Computed values

Compound	Space group	Case	Functional	Remark	Result
TaRhGa	#189	-	DFT-r2SCAN	-	principal EFG component V_zz at the Ta site -14.6 ×10²¹ V/m²; EFG asymmetry parameter η at the Ta site 0.88; Ta quadrupolar coupling magnitude 1118 MHz; highest Ta NQR frequency 220 MHz; principal EFG component V_zz at the Ga site 6.06 ×10²¹ V/m²; EFG asymmetry parameter η at the Ga site 0.27
CaCo(CO3)2	R-3	-	r2SCAN+U	-	u_rms of Ca along c at 298 K 0.087 Å; rms thermal displacement of Ca atoms normal to the c axis at 298 K 0.091 Å; u_rms of Co along c at 298 K 0.090 Å; rms thermal displacement of Co atoms normal to the c axis at 298 K 0.077 Å; u_rms of C along c at 298 K 0.088 Å; rms thermal displacement of C atoms normal to the c axis at 298 K 0.080 Å
TaVMo8Si6	C2	-	vdW-DF-cx	-	density of states within about 0.4 eV of the Fermi energy 0.641 states/eV per atom
HgZn2Cl6	#15	-	r2SCAN+rVV10	-	E_form -1.20 eV atom⁻¹
NiRh4	#71	-	DFT-r2SCAN	-	E_form 0.03 eV atom⁻¹
HfTiNi2Ge4	P4mm	at 10 GPa	DFT-r2SCAN	-	lowest zone-center optical phonon frequency (negative if imaginary) 106.8 cm-1
Pnnm ruthenium diphosphide (101) with a Fm-3m actinium(100) overlayer	-	-	r2SCAN+rVV10	-	smallest cross-interface atomic separation 2.86 Å; interface dipole potential -2.38 eV
UVC2	#62	neutral vacancy on the U sublattice (v_U), 32-atom cell, from the pure elements	OFR2	doubtful: it includes the strain energy of another functional's geometry	energy of formation 5.62 eV